Calculated properties

r2SCAN + spin-orbit coupling predicts that Zr5Fe6Al [Immm] has a MAE/V of 0.013 MJ/m³ and a spin magnetisation of 0.46 T.
r2SCAN + spin-orbit coupling predicts that TiVSe4 [#10] has a MAE/V of 0.19 MJ/m³, a magnetocrystalline energy of 0.15 meV per magnetic atom and a spin magnetisation of 0.11 T.
r2SCAN + spin-orbit coupling predicts that YFePdGe2 [I-4m2] has a MAE/V of -1.17 MJ/m³ and a magnetocrystalline energy of -0.64 meV per magnetic atom.
r2SCAN + spin-orbit coupling gives Mg2Mn3O8 [#160] a MAE/V of 0.11 MJ/m³, a magnetocrystalline energy of 0.032 meV per magnetic atom and a spin magnetisation of 0.75 T.
r2SCAN + spin-orbit coupling gives FeCu5Ga2 [#123] a MAE/V of 0.21 MJ/m³, a magnetocrystalline energy of 0.13 meV per magnetic atom, an anisotropy field of 1.7 T, a magnetic hardness parameter of 1.68, a theoretical limit of the magnetic energy product (BH)_max of 18 kJ/m³ and a spin magnetisation of 0.30 T.
r2SCAN + spin-orbit coupling predicts that CrCo2Pt [#123] has a MAE/V of 7.81 MJ/m³ and a magnetocrystalline energy of 0.82 meV per magnetic atom.
r2SCAN + spin-orbit coupling gives Ti2MnPtC [#123] a MAE/V of -10.8 MJ/m³ and a magnetocrystalline energy of -4.5 meV per magnetic atom.
r2SCAN + spin-orbit coupling gives MgMn2Pt9 [#123] a MAE/V of -1.90 MJ/m³.
r2SCAN + spin-orbit coupling gives CaMnTi2O6 [#105] a MAE/V of 0.13 MJ/m³ and a magnetocrystalline energy of 0.087 meV per magnetic atom.
r2SCAN + spin-orbit coupling gives CoNiRh [#107] a MAE/V of 1.40 MJ/m³, a magnetocrystalline energy of 0.16 meV per magnetic atom, an anisotropy field of 2.9 T, a magnetic hardness parameter of 1.10, a theoretical limit of the magnetic energy product (BH)_max of 287 kJ/m³ and a spin magnetisation of 1.20 T.
r2SCAN + spin-orbit coupling gives Ba2Cr3As2O2 [#139] a MAE/V of 0.52 MJ/m³ and a magnetocrystalline energy of 0.19 meV per magnetic atom.
r2SCAN + spin-orbit coupling gives W2CrIr9 [#123] a MAE/V of 2.94 MJ/m³, a magnetocrystalline energy of 3.2 meV per magnetic atom and a spin magnetisation of 0.18 T.